Computed values

TaCoPt₂Al₄ [P4/mmm] by DFT-LDA → net magnetic moment 0.39 μB/formula unit
Ru2Pt2PdMn2Ni [C2/m] by DFT-LDA (remark: another spin order may be lower) → total spin moment 5.47 μB per formula unit
La₃FeTl [P6₃/mmc] by DFT (r2SCAN) → net magnetic moment 0.34 μB per formula unit
CsDyZnSe₃ [Cmcm] by DFT (r2SCAN) (remark: 4f moments left out) → net moment per formula unit 0.00 μB
MnZnGe [P4/nmm] by DFT (r2SCAN) (remark: not the ground state) → total spin moment 3.23 μB per formula unit
LaPtI [Pnma] by DFT (PBE) → magnetic moment 0.00 μB/formula unit
La₄O₅Te [I4̄] by DFT (r2SCAN) → total magnetic moment 0.00 μB/formula unit
Mo₂Fe₂₁C₆ [Fm3̄m] by DFT (PBE) → net moment 34.66 μB/formula unit
CsMgPdF₅ [Imma] by DFT (r2SCAN) → magnetic moment per formula unit 0.00 μB
NaY(SeO₃)₂ [R3] by r2SCAN+rVV10 → total magnetic moment 0.00 μB per formula unit
Li₂PtIn₈ [P4/mmm] by DFT (r2SCAN) → magnetic moment per formula unit 0.00 μB
Sb₂AsSe₂ [R3̄m] by r2SCAN+D4 → total spin moment 0.00 μB/formula unit
BaMnWO₆ [P312] by PBEsol+U+SOC → magnetic moment per formula unit 3.00 μB
Ni3Be2Zn [P-3m1] by DFT (r2SCAN) (remark: the magnetic order is undecided) → net magnetic moment per formula unit 0.37 μB
Sc₂CrMoN₅ [C2/m] by DFT (r2SCAN) → magnetic moment 0.00 μB/formula unit
ZrNiSi [Pnma] by DFT (r2SCAN) → total spin moment 0.00 μB/formula unit
TiAu2Al [P4/mmm] by DFT-LDA → magnetic moment 0.00 μB per formula unit
Th₂C [P3̄m1] by DFT (r2SCAN) → net moment per formula unit 0.00 μB
BiNi₂GaO₆ [R3] by DFT (PBEsol) (remark: doubtful: a reported test of magnetic order or of stability may not show what is said of it; other calculations of this phase find no net moment) → total spin moment 1.96 μB/formula unit
half-Heusler MnIrSb [F4̄3m] by DFT (r2SCAN) (remark: the magnetic order is undecided) → net magnetic moment 3.44 μB per formula unit
CuCrSbO₄ [Imma] by DFT (r2SCAN) (remark: another spin order may be lower) → magnetic moment 2.26 μB/formula unit
Sc₃Ti₃N₅ [P2₁/m] by DFT (r2SCAN) → magnetic moment per formula unit 0.00 μB
NaBaLuCl₆ [R3] by DFT (PBE) → net magnetic moment per formula unit 0.00 μB
Hg(NH₂)Br [Pmma] by vdW-DF3-opt2 → magnetic moment 0.00 μB per formula unit
FeCoSi [P-62m] by HISS → magnetic moment 3.47 μB per formula unit
Sr₂InUS₆ [R3] by r2SCAN+rVV10 → total spin moment 0.00 μB/formula unit
Pt₃Bi₄Te₂ [P31m] by optB86b-vdW → magnetic moment 0.00 μB per formula unit
NaBeTaO₄ [Pnma] by DFT (PBEsol) → net moment 0.00 μB/formula unit
HfGeAs₂Te₆ [Cm] by r2SCAN+rVV10 → net moment 0.00 μB per formula unit
PtCu2P2 [Pc] by r2SCAN+rVV10 → net magnetic moment 0.00 μB per formula unit
Ru₄Ga₃Ge₄ [P4̄c2] by DFT (r2SCAN) (remark: the magnetic order is undecided) → net moment 0.25 μB per formula unit
Ag₃SnTe₄ [I4̄2m] by r2SCAN+rVV10 → magnetic moment per formula unit 0.00 μB